Q: What does PBEsol give for MoHfTi₂C₄ in No. 12 (using the Ti₂VMoC₄ cell parameters)?
A: The density of states N(E) averaged over approximately EF ± 0.2 eV is 0.301 states/eV per atom, the G_Hill is 246.8 GPa, the E_Hill is 613.1 GPa, the Hill-averaged Poisson ratio is 0.242, the polycrystalline longitudinal elastic wave velocity vl is 8.966 km s⁻¹ and the transverse elastic wave velocity in the polycrystal is 5.231 km s⁻¹.

Task: estimate the r²SCAN result for NiNb₂ in No. 129.
Answer: density of states N(E) averaged over approximately EF ± 0.2 eV 0.927 states/eV per atom

Task: estimate the r2SCAN+D3(BJ) result for Pd₅Ag₃ in No. 12 (C2/m atomic arrangement with 46% mixed pairs).
Answer: density of states N(E) averaged over approximately EF ± 0.2 eV 0.783 states/eV per atom

Task: estimate the mBEEF result for Sn₂In₃NiY₃ in No. 189.
Answer: density of states N(E) averaged over approximately EF ± 0.2 eV 0.532 states/eV per atom

Task: estimate the LDA (VWN) result for Ag₂Zr in No. 139 (using the YAg₂ cell parameters).
Answer: density of states N(E) averaged over approximately EF ± 0.2 eV 0.643 states/eV per atom and average vF 2.147 10⁵ m/s

Task: estimate the HSE06 result for AlRe₅ in No. 65.
Answer: density of states N(E) averaged over approximately EF ± 0.2 eV 0.643 states/eV per atom

Task: estimate the LDA result for 1T-TaS₂ ((0001) in-plane biaxial strain of +2.4%, no out-of-plane cell relaxation).
Answer: density of states N(E) averaged over approximately EF ± 0.2 eV 0.559 states/eV per atom, average vF 4.920 10⁵ m/s, E_strained − E_unstrained 14.11 meV per atom and average in-plane normal stress (+ tensile, − compressive) 4.910 GPa

Task: estimate the r²SCAN result for Sn₂YMg in No. 123.
Answer: density of states N(E) averaged over approximately EF ± 0.2 eV 0.435 states/eV per atom, average vF 7.468 10⁵ m/s, Drude plasma energy ħω_p averaged over directions 6.620 eV, free-carrier plasma energy in the ab plane 7.039 eV, c-axis Drude plasma frequency 5.689 eV and ρ0λ averaged over transport directions 11.18 10⁻¹⁶ Ω m²

Task: estimate the r²SCAN result for CuNb₄Sc in No. 123.
Answer: density of states N(E) averaged over approximately EF ± 0.2 eV 0.979 states/eV per atom, Drude plasma energy ħω_p averaged over directions 5.100 eV, free-carrier plasma energy in the ab plane 5.830 eV, c-axis Drude plasma frequency 3.171 eV, ρ0λ averaged over transport directions 9.173 10⁻¹⁶ Ω m² and in-plane ρλ product 7.134 10⁻¹⁶ Ω m²

Q: What does LDA (VWN) give for TiF in No. 166 (+2% (0001) biaxial strain) (remark: doubtful: the average over energy may be far from the value at the Fermi level itself, and can even change the other way)?
A: The density of states N(E) averaged over approximately EF ± 0.2 eV is 0.411 states/eV per atom and the average vF is 1.196 10⁵ m/s.

Task: estimate the r2SCAN+SOC result for Sn₂PtCdO₆ in No. 65 (+1.5% strain along the [001] axis, no transverse cell relaxation).
Answer: density of states N(E) averaged over approximately EF ± 0.2 eV 0.070 states/eV per atom

Task: estimate the r²SCAN result for PtNb₃ in No. 223 (using the Hf₃Pt cell parameters).
Answer: density of states N(E) averaged over approximately EF ± 0.2 eV 1.403 states/eV per atom